DFT results

We ran r2SCAN on cubic Fe4Sb12Te (space group Im-3) and found that its cell volume V (34 atoms) is 802.7 Å³.

When cubic BaSrIn6 (space group Fm-3m) is calculated with PET-MAD-S 1.6 (machine-learned potential), the cell volume V is 945.7 Å³, the number of formula units Z is 4 and the volume per atom is 29.55 Å³.

We ran LDA on tetragonal Zr3CuZn2 (space group P4/mmm) and found that its cell volume V is 101.0 Å³, its number of atoms in the cell is 6 and its volume per atom is 16.84 Å³.

When KY2NbO6 (space group Pnnm) is calculated with r2SCAN, the cell volume V (20 atoms) is 290.4 Å³.

We ran PBEsol on trigonal CsSnSb (space group P3m1) and found that its cell volume V is 119.6 Å³ and its number of formula units Z is 1.

When orthorhombic La2CrO5 (space group Pnma) is calculated with r2SCAN+U, the cell volume V is 483.8 Å³, the number of formula units Z is 4 and the volume per atom is 15.12 Å³.

We ran B3PW91 on rhombohedral CsTl2InCl6 (space group R3) and found that its cell volume V (hexagonal axes) is 1108 Å³ and its number of atoms in the cell is 30.

We ran r2SCAN on rock-salt ZrC (space group Fm-3m) and found that its cell volume V is 104.6 Å³ and its number of formula units Z is 4.

We ran PBE0-1/3 on trigonal InSiO3 (space group P-31m) and found that its cell volume V (10 atoms) is 133.5 Å³.

We ran PBEsol on NiCu5Al4 (space group Cm) and found that its cell volume V (Z = 2) is 260.8 Å³ and its volume per atom is 13.04 Å³.

When ZrGe2O6 (space group P-31m) is calculated with OFR2, the cell volume V (9 atoms) is 94.35 Å³.

We ran r2SCAN on tetragonal Ti5Te4 (space group I4/m) and found that its cell volume V (18 atoms) is 390.3 Å³.